Computed values

Within PBE, ZrVSi in Pnma is found to have a volume of the conventional unit cell (12 atoms) of 196.9 Å³.
Within r2SCAN, NaLiW4O12 in Amm2 is found to have a volume of the conventional unit cell of 443.5 Å³, a number of formula units Z of 2 and a volume per atom of 12.32 Å³.